Computed values

Calculations on MgSn(PO4)2 (C2/m, No. 12) with DFT-r2SCAN yield an elastic constant C11 of 156 GPa, an elastic constant C12 of 71.3 GPa, an elastic constant C13 of 32.1 GPa, an elastic constant C22 of 291 GPa, an elastic constant C23 of 56.2 GPa and an elastic constant C33 of 130 GPa.
With DFT-r2SCAN, we obtain for Sc2Se2S (Immm, No. 71) an elastic constant C44 of 22.4 GPa, an elastic constant C55 of 40.5 GPa and an elastic constant C66 of 34.6 GPa.
Calculations on In8Se (I4/mmm, No. 139) with DFT-r2SCAN (remark: elastically unstable) yield an elastic constant C11 of 26.7 GPa, an elastic constant C12 of 46.0 GPa, an elastic constant C13 of 30.7 GPa, an elastic constant C33 of 53.0 GPa, an elastic constant C44 of 1.6 GPa and an elastic constant C66 of 11.0 GPa.
Calculations on CoFeS4 (P21/c, No. 14) with DFT-r2SCAN yield an elastic constant C11 of 309 GPa, an elastic constant C12 of 47.0 GPa, an elastic constant C13 of 41.6 GPa, an elastic constant C22 of 269 GPa, an elastic constant C23 of 70.5 GPa and an elastic constant C33 of 273 GPa.
Calculations on ScHf5N3 (C2/m) with DFT-r2SCAN yield an elastic constant C11 of 358 GPa, an elastic constant C12 of 105 GPa, an elastic constant C13 of 96.6 GPa, an elastic constant C22 of 377 GPa, an elastic constant C23 of 104 GPa and an elastic constant C33 of 372 GPa.
Calculations on calcium tellurite (P21, No. 4) with DFT-r2SCAN yield an elastic constant C44 of 22.7 GPa, an elastic constant C55 of 18.6 GPa, an elastic constant C66 of 16.0 GPa, an elastic constant C15 of -3.9 GPa, an elastic constant C25 of 5.4 GPa and an elastic constant C35 of -9.9 GPa.
Calculations on NbNiRu (Amm2, No. 38) with DFT-r2SCAN yield an elastic constant C11 of 335 GPa, an elastic constant C12 of 219 GPa, an elastic constant C13 of 177 GPa, an elastic constant C22 of 328 GPa, an elastic constant C23 of 198 GPa and an elastic constant C33 of 343 GPa.
With DFT-r2SCAN, we obtain for boron carbide (Cm, No. 8) an elastic constant C44 of 216 GPa, an elastic constant C55 of 205 GPa, an elastic constant C66 of 197 GPa, an elastic constant C15 of -34.7 GPa, an elastic constant C25 of 50.1 GPa and an elastic constant C35 of 36.7 GPa.